Computed values

Hg2SSe (space group P-4m2) by GGA-PBE → cell volume 115.5 Å³, number of formula units Z 1
InGa3TeSe3 (space group Cm) by DFT-LDA → unit-cell volume 416.6 Å³, number of formula units Z 2
Ca7Ni2Si (space group R-3m) by r2SCAN meta-GGA → volume of the conventional unit cell (hexagonal axes) 987.3 Å³, number of atoms in the cell 30, volume per atom 32.91 Å³
SiSn (space group F-43m) by GGA-PBE → cell volume V (8 atoms) 223.5 Å³